Calculated properties

With PET-MAD, harmonic, on a structure that the potential relaxed and DFT didn't, we obtain for Sn2WO4 in Pnc2 a ratio of the lowest phonon gap's upper edge to its lower (1 if there is no gap) by a learned potential of 1, a zero-point energy by a learned potential of 52.4 meV per atom and a vibrational entropy at 298 K by a learned potential of 193.9 J/(mol K).